DFT results

## Ag2PbMnCl6 (R-3)
PET-OMat-S (machine-learned potential) results
unit-cell volume (hexagonal axes): 802.5 Å³
number of atoms in the cell: 30